r²SCAN+rVV10 gives Ba2Zn2As3 (space group #12) (temperature: 300 K) a median mean free path of heat-carrying phonons of 28 nm, a median heat-carrier speed of 2.1 km/s and a median lifetime of the phonons responsible for heat conduction of 14 ps.
r²SCAN+U gives SrMn4O8 (space group #12) (temperature: 600 K) a median mean free path of heat-carrying phonons of 7.3 nm, a median heat-carrier speed of 3.9 km/s and a median lifetime of the phonons responsible for heat conduction of 1.9 ps.
r2SCAN meta-GGA predicts that BiGa2S4 (space group P4/nnc) (at 300 K) has a median mean free path of heat-carrying phonons of 59 nm, a median heat-carrier speed of 2.0 km/s and a median lifetime of the phonons responsible for heat conduction of 30 ps.
r²SCAN+rVV10 gives SrCaZnBi2 (space group #36) (temperature: 300 K) a median mean free path of heat-carrying phonons of 20 nm, a median heat-carrier speed of 1.6 km/s and a median lifetime of the phonons responsible for heat conduction of 13 ps.
r2SCAN meta-GGA gives Y6SeO12 (space group #148) (temperature: 600 K) a median mean free path of heat-carrying phonons of 18 nm, a median heat-carrier speed of 3.5 km/s and a median lifetime of the phonons responsible for heat conduction of 4.9 ps.
r2SCAN meta-GGA gives Zr3Pd4Bi2Sb2 (space group #121) (temperature: 300 K) a median mean free path of heat-carrying phonons of 110 nm, a median heat-carrier speed of 2.0 km/s and a median lifetime of the phonons responsible for heat conduction of 42 ps.
r²SCAN+rVV10 gives BiSb3Se6 (space group #11) (temperature: 300 K) a median mean free path of heat-carrying phonons of 3.6 nm, a median heat-carrier speed of 1.2 km/s and a median lifetime of the phonons responsible for heat conduction of 3.0 ps.
r²SCAN+U+rVV10 gives CrRhBr6 (space group #5) (temperature: 300 K) a median mean free path of heat-carrying phonons of 36 nm, a median heat-carrier speed of 1.8 km/s and a median lifetime of the phonons responsible for heat conduction of 18 ps.
r2SCAN meta-GGA gives CdBeSe2 (space group #33) (temperature: 600 K) a median mean free path of heat-carrying phonons of 110 nm, a median heat-carrier speed of 2.1 km/s and a median lifetime of the phonons responsible for heat conduction of 38 ps.
r²SCAN+rVV10 predicts that Ga4AlSb5 (space group #160) (temperature: 600 K) has a median mean free path of heat-carrying phonons of 270 nm, a median heat-carrier speed of 2.2 km/s and a median lifetime of the phonons responsible for heat conduction of 130 ps.
r²SCAN+rVV10 gives NbS2F2 (space group #2) (temperature: 300 K) a median mean free path of heat-carrying phonons of 75 nm, a median heat-carrier speed of 3.6 km/s and a median lifetime of the phonons responsible for heat conduction of 20 ps.
r2SCAN meta-GGA predicts that CuPt-ordered Ga2AsP (temperature: 300 K) has a median mean free path of heat-carrying phonons of 340 nm, a median heat-carrier speed of 2.9 km/s and a median lifetime of the phonons responsible for heat conduction of 110 ps.